Simulation summary

[r²SCAN] InGaN2 (space group Pmc21), In 3d core level, reference: indium, in space group 139: binding energy relative to the valence band maximum = 443.12 eV, XPS chemical shift = -0.78 eV, initial-state contribution to the core-level shift = -1.91 eV, final-state contribution to the CLS = 1.13 eV
[r²SCAN] tetragonal barium metatitanate, Ti 2p level, reference: titanium, in space group 194: binding energy relative to the valence band maximum = 455.52 eV, XPS chemical shift = 1.72 eV, initial-state contribution to the core-level shift = 0.00 eV, final-state contribution to the CLS = 1.72 eV